DFT results

[r²SCAN] Ca3ErSc7ThO16 (space group P2_1, No. 4): conventional cell volume = 682.1 Å³, number of atoms in the cell = 56
[PBE] tetragonal perovskite BaTiO3: conventional cell volume = 67.14 Å³, number of formula units Z = 1, volume per atom = 13.43 Å³
[PET-OMAD-S (machine-learned potential)] V2Rh3 (space group Immm, No. 71): conventional cell volume = 132.9 Å³, number of formula units Z = 2, volume per atom = 13.29 Å³
[r²SCAN] BaMg4Au (space group Pmma, No. 51): conventional cell volume = 325.2 Å³, number of atoms in the cell = 12, volume per atom = 27.10 Å³
[PBEsol] MgAs2O6 (space group C2/m, No. 12): conventional cell volume = 224.3 Å³, number of formula units Z = 2
[HSE06] ZnGeN2 (space group Pmc21): conventional cell volume = 90.72 Å³, number of atoms in the cell = 8, volume per atom = 11.34 Å³
[PET-MAD-S 1.6 (machine-learned potential)] Ta5MoC5 (space group P1): conventional cell volume = 130.1 Å³, number of formula units Z = 1
[SevenNet-l3i5 (machine-learned potential)] FeNiB2 (space group Pmc21): conventional cell volume (Z = 2) = 64.88 Å³, volume per atom = 8.110 Å³
[SevenNet-l3i5 (machine-learned potential)] W2B (space group I4/mcm, No. 140): conventional cell volume = 149.9 Å³, number of atoms in the cell = 12, volume per atom = 12.49 Å³
[r²SCAN] LuRu3B2 (space group P6/mmm, No. 191): conventional cell volume (6 atoms) = 77.04 Å³, volume per atom = 12.84 Å³
[r2SCAN+D4] C2Te2F6 (space group P2_1/c, No. 14): conventional cell volume (Z = 4) = 748.8 Å³
[r²SCAN] Hf3InN4 (space group Pm-3m, No. 221): conventional cell volume = 96.07 Å³, number of atoms in the cell = 8, volume per atom = 12.01 Å³
[MACE-MPA-0 (machine-learned potential)] Nb2Cd3As4 (space group P-43m, No. 215): conventional cell volume = 222.8 Å³, number of atoms in the cell = 9
[r²SCAN] KTl (space group Cmce, No. 64): conventional cell volume = 1924 Å³, number of formula units Z = 24, volume per atom = 40.08 Å³
[SevenNet-l3i5 (machine-learned potential)] Cs2NaFeF6 (space group Fm-3m, No. 225): conventional cell volume (40 atoms) = 694.5 Å³, volume per atom = 17.36 Å³
[r²SCAN] NaGeAsO5 (space group Pbam): conventional cell volume (32 atoms) = 335.4 Å³
[PET-OMat-S (machine-learned potential)] Ta2Ag (space group P-1, No. 2): conventional cell volume = 109.3 Å³, number of formula units Z = 2
[PBEsol] TaGaSb (space group P4/nmm): conventional cell volume (6 atoms) = 112.4 Å³
[HSE06] GaGeAs (space group R-3m, No. 166): conventional cell volume (hexagonal axes, Z = 6) = 416.8 Å³, volume per atom = 23.16 Å³
[r²SCAN] RbAgIn2Te4 (space group C2/c): conventional cell volume = 4852 Å³, number of formula units Z = 16
[AM05] Au4MnTe4 (space group I-42m, No. 121): conventional cell volume = 480.3 Å³, number of formula units Z = 2
[r²SCAN] Be2PCl (space group I-42d, No. 122): conventional cell volume = 257.6 Å³, number of formula units Z = 4
[SevenNet-0 (machine-learned potential)] HfTa4Fe (space group C2/m, No. 12) (remark: doubtful: it relaxed to a cell whose proportions differ from the given one's by over 8%): conventional cell volume = 213.0 Å³, number of formula units Z = 2, volume per atom = 17.75 Å³
[HSE06] Ba2HfTiO6 (space group Fm-3m): conventional cell volume = 540.4 Å³, number of atoms in the cell = 40, volume per atom = 13.51 Å³